## bcc Cr(110) deposited on cubic Pr2O3(110)
r2SCAN+rVV10 results
shortest film–substrate distance: 2.00 Å
interface dipole potential step ΔV: 3.39 eV